With DFT-HSE06, we obtain for PbZn4S3Se2 (Imm2) a unit cell volume (20 atoms) of 475.6 Å³.
With PET-MAD-S 1.6 (machine-learned potential), we obtain for In₄GaSb₅ (Cm) a unit cell volume of 673.9 Å³ and a number of formula units Z of 2.